| compound | space group | functional | remark | result |
|---|---|---|---|---|
| tetragonal CCrN₂Ti₂ | I4mm | r²SCAN+rVV10 | not the ground state | density of states within about 0.4 eV of the Fermi level 0.242 states/eV per atom; spin polarisation near the Fermi level -25.53 %; largest spin moment on one atom 2.391 μB |
| CdIrAl2 | Cmcm | DFT-r2SCAN | - | density of states within about 0.4 eV of the Fermi level 0.316 states/eV per atom |